Calculated properties

- marcasite-type OsAs2, (010) slab, top layer As, then Os: r²SCAN As surface-atom displacement along the outward normal, referenced to the slab center 0.08 Å
- wurtzite aluminum antimonide: r²SCAN+rVV10 Al root mean square displacement (1D RMSD) at 0 K 0.054 Å, Sb root mean square displacement (1D RMSD) at 0 K 0.039 Å